Calculated properties

ordered Mg₀.₅Cd₀.₅Te (P4̄m2) was studied in r²SCAN+rVV10, where its unit cell volume equals 135.9 Å³ and its number of atoms in the cell equals 4.
Within r²SCAN, Ag2PbTe2 (P-3m1) is found to have a conventional cell volume (5 atoms) of 143.6 Å³.
CaRh4As2 (P42/mnm) was studied in r²SCAN, where its unit-cell volume equals 227.1 Å³, its number of atoms in the cell equals 14 and its volume per atom equals 16.22 Å³.
intermetallic Ti₃MoRu₂ (Cmmm) was studied in HSE, where its unit-cell volume (Z = 2) equals 175.8 Å³ and its volume per atom equals 14.65 Å³.
Sr3SnS (Pm-3m) was studied in GGA-PBEsol, where its volume of the conventional unit cell equals 174.5 Å³, its number of atoms in the cell equals 5 and its volume per atom equals 34.90 Å³.
Within PET-OMat-S (machine-learned potential), intermetallic ScHfIr₂ (I4/mmm) is found to have a volume of the unit cell (8 atoms) of 138.0 Å³.
Within r²SCAN+rVV10, C₄H₁₀N₄O₂ (P2₁/c) is found to have a cell volume V of 309.6 Å³ and a number of atoms in the cell of 40.
4H-barium ruthenate (P6₃/mmc) was studied in r²SCAN, where its cell volume equals 273.4 Å³, its number of atoms in the cell equals 20 and its volume per atom equals 13.67 Å³.
cubic Sc2O3 (Ia-3) was studied in PBEsol, at 300 K with vibrations, on the crystal relaxed again in that, where its unit cell volume equals 948.0 Å³ and its number of atoms in the cell equals 80.
NiAs-type nickel(II) telluride (P6₃/mmc) was studied in SevenNet-0 (machine-learned potential), where its unit cell volume equals 73.94 Å³, its number of formula units Z equals 2 and its volume per atom equals 18.48 Å³.
lithium nickel cobalt oxide (Li₂NiCoO₄) (P2/c) was studied in r²SCAN+U, where its unit cell volume (Z = 2) equals 130.4 Å³ and its volume per atom equals 8.150 Å³.
Within GGA-PBEsol, spinel cobalt orthogermanate is found to have a volume of the conventional unit cell (56 atoms) of 559.7 Å³.
Within r²SCAN, intermetallic Mn₇Rh₃ (I4₁md) is found to have a unit cell volume of 559.6 Å³, a number of atoms in the cell of 40 and a volume per atom of 13.99 Å³.
Within EAM (force field), intermetallic Ta₃Ni₂ (I4/mmm) is found to have a conventional cell volume (Z = 2) of 150.6 Å³.
Within MACE-MPA-0 (machine-learned potential), CsSbS2 (R-3m) is found to have a volume of the conventional unit cell (hexagonal axes, 12 atoms) of 364.7 Å³.
Within r²SCAN, yttrium magnesium aluminum germanide (YMgAlGe₂) (P3m1) is found to have a cell volume V (Z = 1) of 108.8 Å³.